DFT results

| Crystal | Space group | Functional | Result |
|---|---|---|---|
| zircon-type gadolinium chromate(V) | - | r2SCAN+U | cell volume V 326.4 Å³; number of atoms in the cell 24 |
| Ca-Rh-Mg compound Ca2Rh3Mg | R-3m, No. 166 | r²SCAN | unit cell volume (hexagonal axes) 333.1 Å³; number of atoms in the cell 18 |
| tetragonal diplatinum silicide | - | HSE | unit cell volume 91.98 Å³; number of formula units Z 2 |
| Sn2SSe | P4/mmm, No. 123 | SevenNet-0 (machine-learned potential) | unit-cell volume 105.7 Å³; number of formula units Z 1; volume per atom 26.42 Å³ |
| BaCaTiNbO6 | Pmmm, No. 47 | GGA-PBEsol | unit-cell volume 125.6 Å³; number of formula units Z 1 |
| Mn2Ge | I4/mmm | r²SCAN | cell volume (12 atoms) 183.5 Å³ |
| Sr2BeCrN4 (strontium beryllium chromium nitride) | Cmc21, No. 36 | r²SCAN | cell volume 427.8 Å³; number of atoms in the cell 32; volume per atom 13.37 Å³ |
| Rh2CrGe (rhodium chromium germanide) | P4/mmm, No. 123 | r²SCAN | unit cell volume (4 atoms) 55.40 Å³; volume per atom 13.85 Å³ |